First-principles data

r2SCAN+rVV10 shifted to the HSE06 gap run on Hf2SeS3 (space group P-3m1, No. 164) finished: n⊥c (λ = 589 nm) = 3.49, RI at 589 nm (along c) = 2.92
r2SCAN+rVV10 run on CaTa2F12 (space group R-3) finished: barrier height for layer gliding = 1.44 meV/Å^2, interlayer sliding barrier (at the harder gap if there are two) = 1.44 meV/Å^2
DFT-r2SCAN run on TaPd6Ga (space group P4/mmm) finished: L* value = 83, a* coordinate in CIELAB color space = -2, b* = -1, CIELAB chroma C* = 3
DFT-r2SCAN run on TaMo (space group P4/nmm) finished: nearest-neighbour Mo–Mo distance = 2.71 Å, closest Ta–Mo contact distance = 2.76 Å
DFT-HSE06 run on wurtzite AlN (space group P6_3mc, No. 186), complex of an Al vacancy and a substitutional Ca impurity at the Al site (V_Al–Ca_Al) (remark: Ca_Al–v_Al(+1) can rearrange into a lower defect; the host may rearrange around Ca_Al–v_Al(+1); Ca_Al–v_Al can rearrange into a lower defect) finished: magnetic moment (q = +1) = 1 Bohr magnetons
r2SCAN+U shifted to the HSE06 gap run on SrCaCr(PO4)2 (space group P-1) finished: n (λ = 589 nm, E at 51° to c) = 1.69, refractive index for 589 nm light polarised at an angle of 48° to the b-axis = 1.69, refractive index n at 42° from [100] (λ = 589 nm) = 1.71
r2SCAN with HSE06 band edges run on LiAsF6 (space group R-3, No. 148), F self-interstitial (F_i), growth conditions most conducive to defect formation finished: defect formation energy E^f for a mid-gap Fermi level = 2.48 eV
DFT-r2SCAN run on Ru2TiGe (space group P4/mmm, No. 123) finished: formation energy = -0.68 eV atom⁻¹
r2SCAN+rVV10 run on NaCHN4·H2O (space group Pmma) finished: formation energy = -0.42 eV atom⁻¹
DFT-r2SCAN run on B1 NaH finished: H 1s electron count per atom (filled states) = 1.6, DOS-weighted average of E − E_VBM over occupied H 1s states = -0.81 eV
DFT-r2SCAN run on Y4RuRh (space group C2/c, No. 15) finished: λ at the reflectance dip = 650 nm, reflectance R(λ_dip) = 47 %
r2SCAN+rVV10 run on NaSnBrCl2 (space group P21/m) finished: E above hull = 91 meV/atom, energy of cohesion = 3.13 eV atom⁻¹, mass per unit volume = 3.50 g/cm³, SOC-corrected formation energy = -1.384 eV atom⁻¹
r2SCAN+U run on GdCuO3 (space group R-3c, No. 167) (remark: without LO-TO splitting) finished: highest-frequency Γ mode without LO–TO splitting = 618 cm⁻¹
DFT-HSE06 run on Ra2CdWO6 (space group Fm-3m) finished: computed Eg^dir = 4.71 eV, computed band-gap energy (incl. SOC) = 4.47 eV, computed minimum direct band gap with spin-orbit coupling = 4.70 eV
DFT-r2SCAN run on Ni2AuSn (space group Pmmn, No. 59) finished: formation energy = -0.06 eV atom⁻¹
r2SCAN with HSE06 band edges run on KAu(IO3)4 (space group C2, No. 5), Au vacancy (V_Au) (remark: further charges may be stable) finished: trap level Et − Ev (3+/+) = 0.89 eV, trap depth Ec − Et (3+/+) = 2.85 eV, trap level Et − Ev (+/−) = 1.98 eV, trap depth Ec − Et (+/−) = 1.75 eV, trap level Et − Ev (−/3−) = 2.45 eV, trap depth Ec − Et (−/3−) = 1.29 eV